Computed values

Q: What does r2SCAN give for HfO6RhSr2 [C2/m, no. 12]?
A: The field gradient Vzz (Hf) is 1.82 ×10²¹ V/m², the field gradient's asymmetry (Hf) is 0.73, the quadrupole coupling size (Hf) is 149 MHz and the highest NQR line (Hf) is 30.0 MHz.

Task: estimate the r2SCAN result for CaGaNi [P4/nmm, no. 129].
Answer: field gradient Vzz (Ca) -0.15 ×10²¹ V/m², field gradient's asymmetry (Ca) 0.00, quadrupole coupling size (Ca) 0.151 MHz, highest NQR line (Ca) 0.032 MHz, field gradient Vzz (Ni) 0.95 ×10²¹ V/m² and field gradient's asymmetry (Ni) 0.00

Task: estimate the r2SCAN result for AtO8RbS2 [C2/m, no. 12].
Answer: field gradient Vzz (Rb) -3.69 ×10²¹ V/m², field gradient's asymmetry (Rb) 0.36, quadrupole coupling size (Rb) 11.9 MHz, highest NQR line (Rb) 6.08 MHz, field gradient Vzz (S) -5.42 ×10²¹ V/m² and field gradient's asymmetry (S) 0.43

Q: What does r2SCAN give for AgAlCa2 [P4/mmm, no. 123]?
A: The field gradient Vzz (Ca) is -0.63 ×10²¹ V/m², the field gradient's asymmetry (Ca) is 0.82, the quadrupole coupling size (Ca) is 0.617 MHz, the highest NQR line (Ca) is 0.123 MHz, the field gradient Vzz (Ag) is 2.96 ×10²¹ V/m² and the field gradient's asymmetry (Ag) is 0.00.